SevenNet-l3i5 (machine-learned potential) gives chalcopyrite copper gallium diselenide a volume of the unit cell (Z = 4) of 361.5 Å³ and a volume per atom of 22.59 Å³.
DFT (r2SCAN) gives Co2Cu3In5 (P3m1, no. 156) a volume of the conventional unit cell (10 atoms) of 178.5 Å³.
DFT-PBEsol gives NbAg2 (Immm) a cell volume of 100.4 Å³, a number of atoms in the cell of 6 and a volume per atom of 16.73 Å³.
vdW-DF3-opt2 predicts that La5N4Cl (C2/m, no. 12) has a conventional cell volume (20 atoms) of 389.4 Å³.